Computed values

## AlBAs2 [R3m]
PET-OMAD-S (machine-learned potential) results
volume of the conventional unit cell (hexagonal axes, Z = 3): 218.0 Å³